Computed values

Crystal & Space group & Theory & Frequency of the lowest-lying optic mode at the zone centre [cm⁻¹] & ω_max(Γ) with LO–TO splitting [cm⁻¹] \\
\hline
Rb2AuAs (rubidium gold arsenide) & Cmcm & r²SCAN+rVV10 & 42 & 222 \\